[PET-OMat-S (machine-learned potential)] ordered TiNiSn0.25Ge0.25Si0.5 [Pm]: volume of the conventional unit cell (12 atoms) = 171.5 Å³
[PET-OMat-S+D3(BJ) (machine-learned potential)] InGaSb2 [Pmc2_1]: volume of the conventional unit cell = 254.6 Å³, number of formula units Z = 2